First-principles data

crystal  space group  method  remark  result
zirconium niobium germanide ZrNbGe  No. 129  mBEEF  -  cell volume V (Z = 2) 109.7 Å³
RbLuTiO4  P4/nmm  PBE  -  cell volume V 203.7 Å³; number of formula units Z 2
NaLa2TaS4O2  No. 1  MACE-MPA-0 (machine-learned potential)  doubtful  cell volume V 215.8 Å³; number of atoms in the cell 10
yttrium indium sulfide YInS2  No. 166  HSE06  -  cell volume V (hexagonal axes, Z = 3) 309.8 Å³
strontium scandium oxide Sr3Sc2O6  No. 167  HSE06  -  cell volume V (hexagonal axes, 66 atoms) 939.8 Å³
InBi  F-43m  PBEsol+D3(BJ)  -  cell volume V 290.2 Å³; number of formula units Z 4; volume per atom 36.28 Å³
Hg2Pb2AsP2Sb  C2  PBEsol  doubtful: two programs disagree under PBEsol  cell volume V 470.1 Å³; number of formula units Z 2
Ta-Nb-Pd compound TaNb6Pd  No. 139  r2SCAN  -  cell volume V (Z = 2) 281.8 Å³
Ba-Ca-Zn compound BaCa2Zn  No. 123  PBEsol  -  cell volume V 140.9 Å³; number of formula units Z 1
Cd3Mg3P4  P-42m  PET-OMat-S (machine-learned potential)  -  cell volume V 231.1 Å³; number of atoms in the cell 10; volume per atom 23.11 Å³
PbSe  P63/mmc  PBEsol  -  cell volume V 115.0 Å³; number of atoms in the cell 4
indium aluminum sulfide InAlS3  No. 194  SevenNet-0 (machine-learned potential)  -  cell volume V 212.4 Å³; number of atoms in the cell 10; volume per atom 21.24 Å³
Mg-Zr compound MgZr  No. 187  r2SCAN  -  cell volume V (2 atoms) 44.60 Å³
Sr2HfSnO6  I4/m  WC  -  cell volume V (Z = 2) 269.0 Å³
cesium platinum chloride Cs6PtCl2  No. 58  r²SCAN+rVV10  -  cell volume V 1047 Å³; number of formula units Z 2; volume per atom 58.17 Å³
cobalt platinum nickel silicide CoPtNi6Si8  No. 6  PBEsol  -  cell volume V 194.7 Å³; number of atoms in the cell 16